First-principles data

Formula  Symmetry  Method  E_form [eV atom⁻¹]
Rb4SeS  R-3m  r2SCAN+rVV10  -1.24
Ti4GeB4N  #187  r2SCAN  -1.13